Simulation summary

Compound  Theory  Remark  Result
V<sub>8</sub>N(100)/CuSe<sub>2</sub>(101) interface  r²SCAN+rVV10  -  work of separation 4.56 J m-2; minimum distance across the interface d<sub>min</sub> 2.36 Å; Φ(V<sub>8</sub>N) − Φ(CuSe<sub>2</sub>) -0.403 eV
Zr<sub>2</sub>N<sub>2</sub>S(0001)/SrHBr(001) interface  r²SCAN+rVV10  -  work of separation 0.27 J m-2; minimum distance across the interface d<sub>min</sub> 3.30 Å; interfacial dipole 0.29 eV
Mo<sub>5</sub>Ge<sub>3</sub>(101)/WC(11-20) interface  r²SCAN+rVV10  -  work of separation 5.04 J m-2; minimum distance across the interface d<sub>min</sub> 1.96 Å; Φ(Mo<sub>5</sub>Ge<sub>3</sub>) − Φ(WC) -0.376 eV
Nb<sub>4</sub>N<sub>5</sub>(100)/tetragonal GeO<sub>2</sub>(100) interface  r²SCAN+rVV10  this method failed a lab check: work of separation  work of separation 1.77 J m-2
ZrPtGe(100)/ScRh<sub>3</sub>(100) interface  r²SCAN+rVV10  -  work of separation 5.06 J m-2; minimum distance across the interface d<sub>min</sub> 2.46 Å; Φ(ZrPtGe) − Φ(ScRh<sub>3</sub>) -1.26 eV
P4/nmm TmOI(001) on P-4m2 InGaP2(100) [zincblende (110)]  r²SCAN+rVV10  -  work of separation 0.26 J m-2; minimum distance across the interface d<sub>min</sub> 3.62 Å; interfacial dipole -0.41 eV
Co<sub>2</sub>FeAl(110)/PrPt<sub>2</sub>(110) interface  r²SCAN+rVV10  -  work of separation 3.46 J m-2; minimum distance across the interface d<sub>min</sub> 2.46 Å; Φ(Co<sub>2</sub>FeAl) − Φ(PrPt<sub>2</sub>) 1.32 eV
FeSe<sub>2</sub>(010)/AcBr<sub>3</sub>(11-20) interface  r²SCAN+rVV10  -  work of separation 0.39 J m-2; minimum distance across the interface d<sub>min</sub> 2.48 Å; interfacial dipole 1.00 eV